With r2SCAN+rVV10, we obtain for Bi2 La1 (Cmmm) a band centre from the Fermi level (filled shells, Bi 6p) of -2.69 eV. Calculations on C2 Nb4 Ni1 S4 (P2/m) with DFT (r2SCAN) yield a band centre from the Fermi level (filled shells, S 3p) of -4.37 eV. Calculations on C1 La5 Te4 (I4) with r2SCAN+rVV10 yield a band centre from the Fermi level (filled shells, Te 5s) of -12.01 eV, an electrons per atom (filled shells, Te 5p) of 4.4 and a band centre from the Fermi level (filled shells, Te 5p) of -3.75 eV. Calculations on Am1 As2 Li4 (R-3m) with DFT (r2SCAN) yield a band centre from the Fermi level (filled shells, As 4p) of -2.72 eV. With DFT (r2SCAN), we obtain for Ag1 Eu1 P1 (P6<sub>3</sub>/mmc) a band centre from the Fermi level (filled shells, P 3p) of -3.31 eV. With r2SCAN+rVV10, we obtain for Tl5AsTe (P21/m) a band centre from the Fermi level (filled shells, As 4p) of -2.32 eV, an electrons per atom (filled shells, Te 5s) of 1.7, a band centre from the Fermi level (filled shells, Te 5s) of -11.10 eV, an electrons per atom (filled shells, Te 5p) of 4.3 and a band centre from the Fermi level (filled shells, Te 5p) of -2.48 eV. With DFT (r2SCAN), we obtain for C1 Fe2 Ge2 Y1 Zr1 (Cm) a band centre from the Fermi level (filled shells, Ge 4s) of -9.46 eV, an electrons per atom (filled shells, Ge 4p) of 3.1, a band centre from the Fermi level (filled shells, Ge 4p) of -3.48 eV, an electrons per atom (filled shells, C 2p) of 3.4 and a band centre from the Fermi level (filled shells, C 2p) of -3.83 eV. Calculations on Cm<sub>3</sub>P<sub>2</sub>S (Immm) with DFT (r2SCAN) yield a band centre from the Fermi level (filled shells, S 3p) of -4.71 eV.